Calculations on a (001)-oriented surface of NiPd5P (space group P4/mmm) with DFT (r2SCAN) yield a work function of 5.24 eV.
With r2SCAN+rVV10, we obtain for Pt2RhS6 (space group C2/m) (remark: metallic, and in good metals electrons carry most of the heat) a bulk over shear modulus of 3.26, a longitudinal sound speed of 3.53 km/s, a transverse sound speed of 1.65 km/s, a mean sound speed of 1.85 km/s, a Debye temperature of 207 K and a minimum lattice thermal conductivity of 0.53 W/(m K).